Calculated properties

Q: What does PBEsol give for Re5FeCo4 (No. 123) (remark: doubtful)?
A: The unit-cell volume (10 atoms) is 124.2 Å³.

Task: estimate the PET-OMat-S+D3(BJ) (machine-learned potential) result for AsPN2Cl4 (No. 8).
Answer: unit-cell volume (Z = 2) 377.7 Å³

Task: estimate the GFN1-xTB (tight binding) result for SbGa3PAs3 (No. 6).
Answer: unit-cell volume 183.1 Å³, number of atoms in the cell 8 and volume per atom 22.89 Å³

Q: What does N12 give for Y2Ir2Cu (No. 71)?
A: The unit-cell volume is 191.2 Å³, the number of atoms in the cell is 10 and the volume per atom is 19.12 Å³.

Q: What does r²SCAN+U give for copper titanate (CuTiO3) (No. 2)?
A: The unit-cell volume is 105.1 Å³ and the number of atoms in the cell is 10.

Q: What does r²SCAN+rVV10 give for C6H10Cl6O2 (P21/c)?
A: The unit-cell volume (48 atoms) is 611.0 Å³.

Task: estimate the r²SCAN+rVV10 result for Na2HgPb (No. 63).
Answer: unit-cell volume (Z = 4) 446.6 Å³

Task: estimate the PBE+U result for Ag2MnO2F (No. 164).
Answer: unit-cell volume 154.8 Å³, number of formula units Z 2 and volume per atom 12.90 Å³

Q: What does PBE give for HfZr3 (No. 47)?
A: The unit-cell volume is 92.27 Å³ and the number of formula units Z is 1.

Q: What does rev-vdW-DF2 give for SiICl (No. 2)?
A: The unit-cell volume is 188.5 Å³ and the number of formula units Z is 2.

Task: estimate the r²SCAN result for Pd2InAl (No. 225).
Answer: unit-cell volume (16 atoms) 254.2 Å³

Q: What does r²SCAN give for Hg2SnSiBi4 (No. 82)?
A: The unit-cell volume is 579.5 Å³ and the number of formula units Z is 2.

Q: What does optB86b-vdW give for InS2 (No. 12)?
A: The unit-cell volume (Z = 2) is 130.7 Å³.

Q: What does HSE06 give for LiAcSiO4 (No. 60)?
A: The unit-cell volume is 348.3 Å³ and the number of atoms in the cell is 28.

Task: estimate the r²SCAN result for BaSrCrWO6 (No. 216).
Answer: unit-cell volume (40 atoms) 496.8 Å³

Q: What does r²SCAN give for Mg3IrO6 (R-3)?
A: The unit-cell volume (hexagonal axes, Z = 6) is 649.2 Å³.